According to MACE-MPA-0+D3(BJ) (machine-learned potential), Hf4ZrSe10 (P-3m1) has a volume of the unit cell of 360.5 Å³ and a number of formula units Z of 1. According to DFT (PBEsol), In2S2Te (I41md) has a volume of the unit cell (20 atoms) of 615.8 Å³. At the DFT (r2SCAN) level, hexagonal Pt$_3$Sr$_7$ (P6$_3$mc) shows a volume of the unit cell of 699.2 Å³ and a number of atoms in the cell of 20. According to DFT (r2SCAN), GdZnI5 (P4/n) has a volume of the unit cell (14 atoms) of 572.5 Å³ and a volume per atom of 40.89 Å³. According to PET-OMAD-S (machine-learned potential), PbSi6C3Ge4 (Imm2) has a volume of the unit cell (Z = 2) of 487.4 Å³. According to hybrid DFT (HSE06), InAl3AsSb3 (Pm) has a volume of the unit cell (8 atoms) of 232.0 Å³ and a volume per atom of 29.00 Å³. According to DFT (r2SCAN), K4InBrCl4 (Cm) has a volume of the unit cell (20 atoms) of 646.9 Å³ and a volume per atom of 32.34 Å³. At the DFT (r2SCAN) level, tetragonal BiSr$_2$I (P4/mmm) shows a volume of the unit cell (4 atoms) of 158.9 Å³ and a volume per atom of 39.73 Å³. At the DFT (r2SCAN) level, tetragonal Rh$_3$Fe$_2$Mg (P4/mmm) shows a volume of the unit cell of 83.40 Å³ and a number of formula units Z of 1. At the DFT (r2SCAN) level, monoclinic Ga$_4$SrO$_7$ (C2/c) shows a volume of the unit cell (48 atoms) of 683.1 Å³ and a volume per atom of 14.23 Å³. At the r²SCAN+U level, monoclinic VPdF$_7$ (Cm) shows a volume of the unit cell (Z = 2) of 256.0 Å³ and a volume per atom of 14.22 Å³. At the DFT (r2SCAN) level, tetragonal CdPt$_2$Ba$_5$ (I4/mcm) shows a volume of the unit cell (32 atoms) of 1216 Å³ and a volume per atom of 37.99 Å³. According to MS2, orthorhombic In$_2$Te$_3$ (Imm2) has a volume of the unit cell (Z = 2) of 362.7 Å³. At the DFT (r2SCAN) level, TaPd2 (Fmmm) shows a volume of the unit cell (Z = 4) of 189.4 Å³. According to optB88-vdW, orthorhombic PbCl$_2$ has a volume of the unit cell of 317.5 Å³ and a number of formula units Z of 4. According to DFT (PBE), Ho2SmMn2Si7 (Amm2) has a volume of the unit cell (24 atoms) of 415.0 Å³. According to DFT (r2SCAN), 3C-SiC has a volume of the unit cell (8 atoms) of 82.67 Å³. At the DFT (r2SCAN) level, Sr24AlIr7O48 (P1) shows a volume of the unit cell of 1126 Å³, a number of atoms in the cell of 80 and a volume per atom of 14.07 Å³. At the PET-OMat-S (machine-learned potential) level, orthorhombic Ge$_2$GaSb$_3$Se$_8$ (C222) shows a volume of the unit cell (28 atoms) of 716.2 Å³. At the DFT (PBE) level, tetragonal NbVC$_2$ (P4/mmm) shows a volume of the unit cell of 41.08 Å³ and a number of formula units Z of 1. At the PET-MAD-S 1.6 (machine-learned potential) level, wurtzite ZnS (P6$_3$mc) shows a volume of the unit cell (Z = 2) of 78.45 Å³ and a volume per atom of 19.61 Å³. At the hybrid DFT (HSE06) level, In2Ga2SbAs3 (C2) shows a volume of the unit cell (16 atoms) of 432.6 Å³ and a volume per atom of 27.04 Å³. According to DFT (r2SCAN), orthorhombic Cu$_3$Y$_3$CdMg$_2$ (Amm2) has a volume of the unit cell (18 atoms) of 378.9 Å³. According to DFT (PBEsol), trigonal LuY$_2$LaO$_6$ (P3m1) has a volume of the unit cell (10 atoms) of 137.4 Å³ and a volume per atom of 13.74 Å³.